formula  system  theory  remark  migration barrier in the (0 0 1) plane [eV]
GaN  Ni migration by the interstitial mechanism, wurtzite, charge +2, unpaired electrons: 2  HSE06 hybrid DFT  In earlier runs, with structures that HSE06 relaxed itself, its barrier was 1.68 eV, so r2SCAN's may not suit this or the later methods; this method missed its lab check  1.79